[vdW-DF2] Hg4CdZnS2Se4 [Cm]: cell volume V (24 atoms) = 737.8 Å³